Q: What does optB88-vdW give for ZrTaTi$_2$V$_2$Ru$_2$ (P$\bar{4}$m2, tetragonal)?
A: The magnetic moment per formula unit is 0.00 μB.

Task: estimate the DFT (LDA) result for SrBi2TiO6 (P4/mmm) (remark: another spin order may be lower).
Answer: net moment 1.93 μB/formula unit

Task: estimate the DFT-r2SCAN result for Ga$_2$Mo$_6$N$_9$ (P$\bar{6}$2m, hexagonal).
Answer: net moment 0.00 μB/formula unit

Task: estimate the DFT-r2SCAN result for Eu3SbO7 (Cmcm).
Answer: magnetic moment 18.00 μB/formula unit

Task: estimate the DFT-PBE result for chromium monoantimonide (CrSb) (Cmcm, orthorhombic) (remark: another spin order may be lower).
Answer: magnetic moment 2.63 μB/formula unit

Task: estimate the DFT-r2SCAN result for CeIrCd2 (Cmcm).
Answer: total magnetic moment per formula unit 0.00 μB

Q: What does r2SCAN+D3(BJ) give for V$_3$Cu$_5$ (Amm2, orthorhombic) (remark: doubtful; another spin order may be lower)?
A: The net magnetic moment is 3.32 μB/formula unit.

Q: What does DFT-HSE06 give for LiI (Im-3)?
A: The total magnetic moment per formula unit is 0.00 μB.